Compound & Space group & Theory & Result \\
\hline
ZrMoN$_{2}$ & R-3m, #166 & PET-MAD-S 1.6 (machine-learned potential) & unit cell volume (hexagonal axes) 132.7 Å³; number of formula units Z 3 \\
NiC$_{4}$N$_{6}$ & P4$_{2}$/mnm, #136 & r2SCAN meta-GGA & unit cell volume (Z = 2) 323.0 Å³ \\
PtCo$_{4}$Ni & P3m1, #156 & DFT (PBEsol) & unit cell volume (Z = 1) 68.62 Å³ \\
La2Ni8AlGa & P-6m2 & DFT-LDA & unit cell volume 167.7 Å³; number of atoms in the cell 12 \\
Th2GeP2 & P4/nmm & r2SCAN meta-GGA & unit cell volume (Z = 2) 247.2 Å³ \\
Tl$_{4}$Nb$_{2}$S$_{11}$ & P-1, #2 & optB88-vdW & unit cell volume (Z = 2) 889.1 Å³; volume per atom 26.15 Å³ \\
SiB$_{3}$N$_{3}$H$_{4}$ & Cm, #8 & r2SCAN+rVV10 & unit cell volume 241.3 Å³; number of formula units Z 2; volume per atom 10.97 Å³ \\
Sc$_{2}$Ru$_{5}$Si$_{3}$ & P4/mbm, #127 & r2SCAN meta-GGA & unit cell volume (Z = 2) 289.4 Å³ \\